{"compound": "LiAg3I4", "space_group": "P-43m, No. 215", "method": "r2SCAN+rVV10", "magnetization M [Bohr magnetons per atom]": 0.00}
{"compound": "TaW2", "space_group": "Fmmm, No. 69", "method": "r2SCAN", "shear modulus of elasticity [GPa]": 111, "Young's modulus E [GPa]": 295}
{"compound": "ScGaN2", "space_group": "P3m1, No. 156", "system": "constrained to the ScInN2 lattice", "method": "PBE", "effective mass of electrons [m₀]": 0.17}
{"compound": "Mn3O5", "space_group": "P-1", "method": "PBEsol+DMFT at 600 K, paramagnetic", "remark": "probably too wide", "paramagnetic DFT+DMFT gap [eV]": 2.3}
{"compound": "VFeSb", "space_group": "F-43m", "method": "TPSS", "cell volume per atom [A^3/atom]": 15.8}
{"compound": "lithium tetrafluoroborate", "space_group": "R3, No. 146", "method": "r2SCAN", "formation energy [eV atom⁻¹]": -3.15, "experiment": "LiBF4 (orthorhombic): formation enthalpy = -1876 kJ/mol, or -3.241 eV/atom (298.15 K)"}
{"compound": "Mg2Ni3Al", "space_group": "R-3m, No. 166", "method": "r2SCAN", "formation energy [eV atom⁻¹]": -0.34}
{"compound": "Li2VCl6", "space_group": "P-31m, No. 162", "method": "r2SCAN", "formation energy [eV atom⁻¹]": -1.63}
{"compound": "Bi2SeTe2", "system": "sheet, two layers, turned 180°, Te over Se", "method": "PBE+D3", "remark": "doubtful", "ionisation energy [eV]": 5.05}
{"compound": "InGa3Te2SeS", "space_group": "Cm, No. 8", "method": "r2SCAN+D3(BJ)", "effective mass of electrons [m₀]": 0.17}
{"compound": "Sr2MnPdO5", "space_group": "P4/mmm, No. 123", "method": "r2SCAN", "bulk modulus [GPa]": 157}
{"compound": "Hf2N2Po", "space_group": "C2/c, No. 15", "method": "r2SCAN+rVV10", "D_calc [g/cm^3]": 10.44, "formation energy ΔEcp relative to the most competing phases [meV per atom]": 45, "crystal binding energy relative to isolated atoms [eV atom⁻¹]": 6.65}
{"compound": "Ca6AlSbO2", "space_group": "P4/mmm", "method": "r2SCAN", "D_calc [g/cm^3]": 3.15, "formation energy ΔEcp relative to the most competing phases [meV per atom]": -13, "crystal binding energy relative to isolated atoms [eV atom⁻¹]": 4.13, "total DOS at the Fermi energy [per eV per atom]": 0.03}
{"compound": "LaIr3B2", "space_group": "P6/mmm, No. 191", "system": "treated as non-magnetic", "method": "r2SCAN", "D_calc [g/cm^3]": 14.70, "crystal binding energy relative to isolated atoms [eV atom⁻¹]": 6.99, "total DOS at the Fermi energy [per eV per atom]": 0.31}
{"compound": "Sm(OH)Se·H2O", "space_group": "Cm, No. 8", "method": "vdW-DF-cx", "formation energy [eV atom⁻¹]": -1.53}
{"compound": "Ba2LaNbO6", "space_group": "I4/m", "method": "r2SCAN", "calculated band-gap energy [eV]": 3.58}
{"compound": "ZrCuSn", "space_group": "P63mc, No. 186", "method": "a learned potential, which relaxed it where DFT didn't", "MLIP-relaxed volume [A^3/atom]": 18.37, "ΔEf (MLIP-only relaxation) [eV atom⁻¹]": -0.475, "energy above the convex hull after relaxation with a machine-learned potential alone [meV per atom]": 8}
{"compound": "Ti3CN", "space_group": "R3m", "method": "PBE", "density of electronic states g(E) within roughly 0.2 eV on either side of the Fermi level [states/eV per atom]": 0.656, "spin polarization around the Fermi energy [%]": -2.11, "largest on-site spin moment [Bohr magnetons]": 0.148}
{"compound": "ScCu2InO4", "space_group": "C2/m, No. 12", "system": "+1% strain applied along the [001] axis", "method": "SevenNet-l3i5 (machine-learned potential)", "elastic strain energy [meV per atom]": 0.476, "σ (uniaxial, tension positive) [GPa]": 1.122}
{"compound": "MnFeS2", "space_group": "P-42c, No. 112", "method": "r2SCAN", "magnetization M [Bohr magnetons per atom]": 0.25}
{"compound": "barium diuranate", "space_group": "I4/mmm, No. 139", "method": "r2SCAN+rVV10", "cell volume per atom [A^3/atom]": 14.4}
{"compound": "Na2LiSbSe3", "space_group": "P213, No. 198", "method": "r2SCAN+rVV10", "formation energy ΔEcp relative to the most competing phases [meV per atom]": 38}
{"compound": "Nb3N5", "space_group": "Cmcm", "method": "r2SCAN", "D_calc [g/cm^3]": 5.64, "formation energy ΔEcp relative to the most competing phases [meV per atom]": -12, "crystal binding energy relative to isolated atoms [eV atom⁻¹]": 6.48}
{"compound": "rubidium superoxide", "space_group": "I4/mmm, No. 139", "method": "r2SCAN", "D_calc [g/cm^3]": 3.37, "total DOS at the Fermi energy [per eV per atom]": 0.94, "experiment": "RbO2 (tetragonal, I4/mmm): density = 3 g/cm³ (298 K)"}
{"compound": "Li3Au2Ga3", "space_group": "P-4m2, No. 115", "system": "wavelength: 633, thickness: 10", "method": "PBEsol", "b* value": -2, "C*": 3, "flat-surface solar absorptance [%]": 27, "visible light transmittance of a film 10 nm thick [%]": 20, "spectral width of the hyperbolic region [eV]": 0.00, "difference in reflectivity between polarization directions at a wavelength of 633 nm [points]": 8}
{"compound": "Cs2LiPS4", "space_group": "Fddd, No. 70", "method": "r2SCAN", "cell volume per atom [A^3/atom]": 31.1}
{"compound": "Li5AlO4", "space_group": "Pmmn", "method": "HSE06", "calculated band-gap energy [eV]": 6.79}
{"compound": "HfPtSi", "space_group": "F-43m, No. 216", "system": "(001) biaxial strain, ε∥ = +2.4%, ε⊥ = 0", "method": "PBEsol", "remark": "doubtful", "effective mass of electrons [m₀]": 1.11}
{"compound": "anatase-type ZrO2", "space_group": "I41/amd", "method": "PBEsol", "ε(0)": 15.5, "experiment": "ZrO2 (phase not stated): static permittivity = 25"}
{"compound": "BaNpO3", "space_group": "Pnma, No. 62", "method": "PBE", "D_calc [g/cm^3]": 8.24, "formation energy ΔEcp relative to the most competing phases [meV per atom]": -99, "crystal binding energy relative to isolated atoms [eV atom⁻¹]": 6.26, "total DOS at the Fermi energy [per eV per atom]": 1.12}
{"compound": "ZrPt2Cu", "space_group": "Pmmn, No. 59", "method": "r2SCAN", "formation energy [eV atom⁻¹]": -0.90}
{"compound": "NaCa2Sb", "space_group": "R-3m", "method": "HSE06", "D_calc [g/cm^3]": 2.31}